With r2SCAN+rVV10, we obtain for CaF$_{6}$Sn$_{2}$ (P$\bar{1}$, triclinic) a separation between the STH level and the top of the valence band of 2.28 eV and an E$_{ST}$ (hole) of 0.874 eV.